First-principles data

Calculations on orthorhombic RuMg₂Dy in Pnma with DFT-r2SCAN (remark: 4f moments left out) yield a M_tot of 0.00 μB per formula unit.
With DFT-r2SCAN, we obtain for LiV2H4 in C2/m a M_tot of 0.00 μB per formula unit.